First-principles data

Ba3Zn2In (space group P4/mmm, no. 123); DFT (r2SCAN); average Bader volume of Ba 31.4 Å3; average Bader volume of Zn 37.2 Å3; average Bader volume of In 44.5 Å3
Ca4LaO(BO3)3 (space group Cm, no. 8); DFT (r2SCAN); average Bader volume of Ca 12.0 Å3; average Bader volume of La 18.5 Å3; average Bader volume of B 1.6 Å3; average Bader volume of O 16.1 Å3
Hf2ZnC (space group R-3m, no. 166); DFT (r2SCAN); average Bader volume of Hf 13.9 Å3; average Bader volume of Zn 22.4 Å3; average Bader volume of C 13.7 Å3
AgMn2Se4 (space group P2/m); DFT (r2SCAN); average Bader volume of Ag 19.0 Å3; average Bader volume of Mn 10.8 Å3; average Bader volume of Se 28.0 Å3
PtCuAu2 (space group P4/mmm, no. 123); DFT (r2SCAN); average Bader volume of Pt 17.4 Å3; average Bader volume of Cu 10.9 Å3; average Bader volume of Au 16.9 Å3
La2YTe3 (space group Immm, no. 71); r²SCAN+rVV10; average Bader volume of La 24.6 Å3; average Bader volume of Y 17.7 Å3; average Bader volume of Te 41.9 Å3
AuAsF6 (space group Ia-3, no. 206); DFT (r2SCAN); average Bader volume of Au 23.4 Å3; average Bader volume of As 5.1 Å3; average Bader volume of F 13.1 Å3
Sc4NiIr2 (space group R-3m); DFT (r2SCAN); average Bader volume of Sc 11.2 Å3; average Bader volume of Ni 17.6 Å3; average Bader volume of Ir 32.8 Å3
cubic perovskite RbHgF3 (space group Pm-3m, no. 221); DFT (r2SCAN); average Bader volume of Rb 27.4 Å3; average Bader volume of Hg 17.5 Å3; average Bader volume of F 16.2 Å3
CaPdZn2Si (space group Imm2, no. 44); DFT (r2SCAN); average Bader volume of Ca 13.8 Å3; average Bader volume of Pd 22.1 Å3; average Bader volume of Zn 17.1 Å3; average Bader volume of Si 19.6 Å3
Tm5Bi3 (space group Pnma); r²SCAN+rVV10; average Bader volume of Tm 19.9 Å3; average Bader volume of Bi 40.1 Å3
KPb2MnBr8 (space group P2/m); r²SCAN+U+rVV10; average Bader volume of K 20.9 Å3; average Bader volume of Pb 24.8 Å3; average Bader volume of Mn 11.7 Å3; average Bader volume of Br 38.9 Å3